Simulation summary

We ran DFT-r2SCAN on CaIrO3-type MgGeO$_{3}$ (biaxial ε$_{∥}$ = +0.5%, (100) plane) and found that its lowest zone-centre optic mode frequency (negative when imaginary) is 121.6 cm-1, its ε$_{∞}$ (isotropic average) is 3.655 and its n$_{∞}$ (orientational average) is 1.912. As measured, unstrained MgGeO3 (phase not stated) has a refractive index of 1.755 (at 589 nm, middle principal value).

We ran DFT-PBEsol on hexagonal Y$_{2}$Cu$_{2}$Te (P$\bar{6}$m2) and found that its lowest zone-centre optic mode frequency (negative when imaginary) is 78.22 cm-1.